Compound & Symmetry & Theory & Result \\
\hline
Ba2K3PaSe6 & C2/m & r2SCAN+rVV10 & unit cell volume (Z = 2) 801.4 Å³ \\
Zr3GaC & Pm-3m & r2SCAN+rVV10 & unit cell volume (5 atoms) 90.52 Å³ \\